Computed values

Formula  Symmetry  Functional  Result
Pt$_3$Tl$_2$S$_4$  Fmmm  r²SCAN  cell volume V (Z = 4) 834.1 Å³
MoVS$_4$  Amm2  rVV10  cell volume V (Z = 2) 217.5 Å³
PdGeS$_3$  C2/m  HSE  cell volume V (20 atoms) 530.2 Å³
FeNi  R$\bar{3}$m  GGA-PBE  cell volume V (hexagonal axes) 67.95 Å³; number of formula units Z 3
carbon ditelluride (CTe$_2$)  Cmce  r²SCAN+D3(BJ)  cell volume V (Z = 4) 409.9 Å³
AlBN$_2$  Aem2  rev-vdW-DF2  cell volume V 162.0 Å³; number of atoms in the cell 16
BaHgBiH  P4/nmm  r²SCAN  cell volume V (8 atoms) 209.7 Å³
Sn$_2$Mg$_2$SSe$_3$  Pmm2  r²SCAN  cell volume V 189.8 Å³; number of atoms in the cell 8
2H-tungsten telluride  P6$_3$/mmc  r²SCAN+rVV10  cell volume V 154.4 Å³; number of formula units Z 2
Sn$_2$K$_2$CS  P3m1  GGA-PBE  cell volume V 154.1 Å³; number of formula units Z 1; volume per atom 25.68 Å³
A15 IrV$_3$  -  PET-OMAD-S (machine-learned potential)  cell volume V 105.7 Å³; number of atoms in the cell 8
InPd$_3$  Pm$\bar{3}$m  optB86b-vdW  cell volume V (Z = 1) 64.10 Å³
SnAg$_2$SrSe$_2$S$_2$  C2  r²SCAN+rVV10  cell volume V (16 atoms) 399.0 Å³
palladium (Pd)  I4/mmm  r²SCAN  cell volume V 30.20 Å³; number of atoms in the cell 2; volume per atom 15.10 Å³
Ga$_3$AuMg$_3$  C2/m  r²SCAN  cell volume V (Z = 4) 529.2 Å³; volume per atom 18.90 Å³
Au$_4$Ta  I4/mmm  r²SCAN  cell volume V 174.5 Å³; number of atoms in the cell 10; volume per atom 17.45 Å³